When ZnSi2Te in I-42d is calculated with HSE06+D3, the unit-cell volume (Z = 4) is 379.0 Å³. We ran B3LYP on rock salt MgS and found that its cell volume V (Z = 4) is 144.4 Å³ and its volume per atom is 18.05 Å³. We ran r2SCAN+rVV10 on zinc gold gallium telluride (Zn2AuGaTe4) in I-42m and found that its unit cell volume is 461.4 Å³ and its number of formula units Z is 2. We ran r2SCAN meta-GGA on Al2Ga4SbPAs4 in Cm and found that its unit cell volume (Z = 2) is 560.4 Å³ and its volume per atom is 23.35 Å³. We ran r2SCAN+U+rVV10 on MnO(OH) in Cm and found that its volume of the unit cell is 73.36 Å³, its number of formula units Z is 2 and its volume per atom is 9.170 Å³. We ran r2SCAN+SOC on intermetallic YZr8 in P6/mmm and found that its unit cell volume is 215.6 Å³ and its number of formula units Z is 1. We ran DFT (PBEsol) on TiSi4C5 in I-4 and found that its unit cell volume is 216.8 Å³ and its number of formula units Z is 2. When K2Na2SSe in P4mm is calculated with PET-OMat-S (machine-learned potential), the unit-cell volume is 168.9 Å³ and the number of atoms in the cell is 6.